DFT results

Calculations on ReCePO (P4/nmm) with DFT-r2SCAN yield a distance between the nearest cerium and oxygen atoms of 2.33 angstrom and a distance between the nearest rhenium and phosphorus atoms of 2.38 angstrom.
With DFT-r2SCAN, we obtain for Zr5Te4 (I4/m) an absorption cross section per unit volume of a small sphere in water from 400 to 700 nm of 20 μm²/μm³ and an absorption cross section per unit volume of a small sphere in water from 700 to 1350 nm of 7.3 μm²/μm³.